DFT results

compound; symmetry; theory; remark; direct absorption edge (α = 1 μm⁻¹) [eV]; calculated absorption edge offset above Eg [eV]; direct absorption edge (α = 10 μm⁻¹) [eV]; α at 589 nm (direct transitions only) [per μm]; limiting efficiency of a 0.5-micrometre-thick solar cell based on the direct absorption spectrum [%]
NaSiON; Pca2_1; r2SCAN shifted to the HSE06 gap; -; 6.69; 1.05; 7.38; 0.00; 0.0
C16H8O10V2; I4_122; r2SCAN+rVV10 shifted to the HSE06 gap; -; 3.27; 0.15; 4.33; 0.00; 0.8
Dy(SO4)F; Pnma; r2SCAN shifted to the HSE06 gap; 4f levels left out; 8.23; 0.06; 8.58; 0.00; 0.0
C12H12Br4N2O4; C2/c; r2SCAN+rVV10 shifted to the HSE06 gap; -; 4.63; 0.10; 4.75; 0.00; 0.0